formula & symmetry & method & result & measured \\
\hline
cubic Rb2InCrBr6 & Fm-3m & r2SCAN+U+rVV10 shifted to the HSE06 gap & refractive index at long wavelengths 3.41; electronic permittivity 11.7; onset of direct absorption at 1 per μm 0.67 eV; theoretical onset above band gap 0.01 eV; onset of direct absorption at 10 per μm 0.77 eV; efficiency of an ideal solar cell 0.5 μm thick by direct absorption 21.2 % & - \\
orthorhombic neodymium oxyfluoride (NdOF) & Pnma & r2SCAN shifted to the HSE06 gap & refractive index at long wavelengths 1.86; electronic permittivity 3.47; refractive index at 589 nm 1.89; birefringence at long wavelengths 0.008; birefringence at 589 nm 0.008; Abbe number 54 & NdOF (phase not stated): refractive index = 1.82 (at 589 nm) \\
rhombohedral Rb2AgPu3O12 & R-3m & r2SCAN shifted to the HSE06 gap & refractive index at long wavelengths 2.29; electronic permittivity 5.23; refractive index at 589 nm 2.57; birefringence at long wavelengths 0.106; birefringence at 589 nm 0.283; onset of direct absorption at 1 per μm 2.26 eV & - \\
tetragonal cerium oxyfluoride (CeOF) & P4/nmm & r2SCAN+U shifted to the HSE06 gap & refractive index at long wavelengths 1.81; electronic permittivity 3.26; refractive index at 589 nm 1.83; birefringence at long wavelengths 0.041; birefringence at 589 nm 0.043; Abbe number 38 & - \\
orthorhombic Na2TlCl3 & Pmc2_1 & r2SCAN+rVV10 shifted to the HSE06 gap & refractive index at long wavelengths 1.82; electronic permittivity 3.32; refractive index at 589 nm 1.87; birefringence at long wavelengths 0.015; birefringence at 589 nm 0.017; Abbe number 24 & - \\
monoclinic Cs2LaBiS4 & P2/m & r2SCAN+rVV10 shifted to the HSE06 gap & refractive index at long wavelengths 2.42; electronic permittivity 5.87; refractive index at 589 nm 2.61; birefringence at long wavelengths 0.157; birefringence at 589 nm 0.223; Abbe number 9.6 & - \\
BaSi4O9 & P321 & r2SCAN shifted to the HSE06 gap & refractive index at long wavelengths 1.66; electronic permittivity 2.77; refractive index at 589 nm 1.68; birefringence at long wavelengths 0.023; birefringence at 589 nm 0.024; Abbe number 81 & - \\
monoclinic Na2YRhO4 & P2/m & r2SCAN shifted to the HSE06 gap & refractive index at long wavelengths 2.07; electronic permittivity 4.27; refractive index at 589 nm 2.14; birefringence at long wavelengths 0.225; birefringence at 589 nm 0.266; Abbe number 19 & - \\